Computed values

In2SbSe (P4/mmm) | r²SCAN+rVV10 | E_f: -0.36 eV atom⁻¹
gallium chromium selenide (GaCrSe3) (Pnma) | r²SCAN shifted to the HSE06 gap | static refractive index n(0): 2.76 | electronic contribution to the dielectric constant: 7.62 | refractive index n (λ = 589 nm): 3.29 | long-wavelength refractive-index anisotropy: 0.099 | birefringence at 589 nm: 0.187 | direct absorption onset at α = 1 μm⁻¹: 2.11 eV